* Al0.82Si0.18O1.59 glass: r2SCAN+rVV10 (remark: a learned potential made the glass) harmonic heat capacity (100 K) 0.223 J/(g K), harmonic heat capacity (150 K) 0.393 J/(g K), harmonic heat capacity (200 K) 0.545 J/(g K), harmonic heat capacity (250 K) 0.672 J/(g K), harmonic heat capacity (300 K) 0.774 J/(g K), harmonic heat capacity (400 K) 0.917 J/(g K)
* PtSnS2Se2 [C2/m, #12], sheet, 2 layers: PET-OMat-S+D3(BJ) (machine-learned potential) cleavage energy 0.49 J/m2
* HfZrV2Se8 [P2/m], at 3 GPa: PBEsol+DMFT largest lasting moment of a d shell in the paramagnet 0.903 μB, largest instantaneous moment of a d shell 1.992 μB, mass enhancement of the quasiparticles 1.808
* β-GaSe [P63/mmc], Sb on Se's site: r2SCAN+rVV10 with HSE06 band edges zero phonon line (electron capture at charge 0) 1.63 eV, relaxation energy (electron capture at charge 0) 0.26 eV, mean phonon energy (electron capture at charge 0) 18 meV, lower bound on the Huang Rhys factor (electron capture at charge 0) 14.2, classical barrier to nonradiative capture (electron capture at charge 0) 1.78 eV, emission peak if radiative (electron capture at charge 0) 1.37 eV
* lanthanum nickel germanide La2Ni3Ge5 [Ibam, #72]: r²SCAN unscreened plasma energy of free electrons 3.27 eV, least unscreened plasma energy over polarisations 2.35 eV, lowest plasmon 15.51 eV, sunlight absorbed by an opaque piece 45 %, daylight through a 10 nm film 25 %, width of hyperbolic range 0.00 eV
* Ba2PdPt3Zn4 intermetallic [P-4m2, #115]: r²SCAN nearest neighbours (Pd–Zn) 2.57 Å, nearest neighbours (Pt–Zn) 2.57 Å, nearest neighbours (Ba–Pd) 3.39 Å
* zinc indium gallium telluride ZnInGaTe4 [I-4, #82]: GGA-PBEsol lowest optical phonon at the zone centre (negative if imaginary) 50.73 cm⁻¹
* VRhIr6 intermetallic [P4/mmm, #123]: r²SCAN mean interband ε2 from 800 to 2500 nm 76